| Compound | Symmetry | Method | Remark | Formation energy per atom [eV/atom] |
|---|---|---|---|---|
| TaTi2 | Cmmm | HSE06 hybrid DFT | doubtful: it includes the strain energy of another functional's geometry | 0.19 |
| cadmium scandium oxide (CdSc<sub>3</sub>O) | Pm-3m, cubic | MS1 | - | -1.48 |
| intermetallic HgPdAu<sub>6</sub> | I4/mmm, tetragonal | MS0 | - | -0.05 |
| Al<sub>3</sub>BC | P3m1, trigonal | r2SCAN meta-GGA | - | 0.07 |